compound & symmetry & method & result \\
\hline
CsCl-type CoSi & Pm-3m & DFT (LDA) & volume of the conventional unit cell 20.23 Å³; number of atoms in the cell 2; volume per atom 10.11 Å³ \\
V2Nb5 & R-3m & MACE-MPA-0 (machine-learned potential) & volume of the conventional unit cell (hexagonal axes, 21 atoms) 357.0 Å³; volume per atom 17.00 Å³ \\
Mg2CdZn2O5 & R3m & DFT-HSE06 & volume of the conventional unit cell (hexagonal axes) 380.9 Å³; number of atoms in the cell 30 \\
LiSe₈ & C2/m, monoclinic & BEEF-vdW & volume of the conventional unit cell 498.2 Å³; number of formula units Z 2; volume per atom 27.68 Å³ \\
KHfS₃ & C2/c, monoclinic & r2SCAN+rVV10 & volume of the conventional unit cell 1034 Å³; number of formula units Z 8; volume per atom 25.84 Å³ \\
MnCuP & P4/nmm, tetragonal & r2SCAN+rVV10 & volume of the conventional unit cell 86.28 Å³; number of atoms in the cell 6 \\
RbGe₃NbO₉ & P6̄c2, hexagonal & DFT-r2SCAN & volume of the conventional unit cell 442.7 Å³; number of formula units Z 2; volume per atom 15.81 Å³ \\
Pd₉Zn₉Si₂ & P2₁/c, monoclinic & DFT-PBEsol & volume of the conventional unit cell 1142 Å³; number of atoms in the cell 80; volume per atom 14.28 Å³ \\
Cs₄BiTaF₁₂ & P3̄m1, trigonal & PET-MAD-S 1.6+D3(BJ) (machine-learned potential) & volume of the conventional unit cell 372.8 Å³; number of atoms in the cell 18; volume per atom 20.71 Å³ \\
NiAl2 & Cmcm & DFT-PBEsol & volume of the conventional unit cell 157.2 Å³; number of formula units Z 4 \\
Ruddlesden-Popper Ba₃Zr₂S₇ & P4₂/mnm, tetragonal & B3LYP & volume of the conventional unit cell (48 atoms) 1336 Å³ \\
MgCdTaPd₉ & I4/mmm, tetragonal & MACE-MPA-0 (machine-learned potential) & volume of the conventional unit cell (Z = 4) 767.9 Å³ \\
A15 Nb₃Ga & - & DFT-PBEsol & volume of the conventional unit cell (Z = 2) 134.3 Å³ \\
V₂CrB₂ & P4/mbm, tetragonal & DFT-r2SCAN & volume of the conventional unit cell 94.40 Å³; number of formula units Z 2 \\
cadmium tellurite & Pnma, orthorhombic & DFT-PBE & volume of the conventional unit cell 298.0 Å³; number of formula units Z 4 \\
A15 Mo3Al & Pm-3n & PET-OMat-S (machine-learned potential) & volume of the conventional unit cell 122.0 Å³; number of atoms in the cell 8; volume per atom 15.25 Å³ \\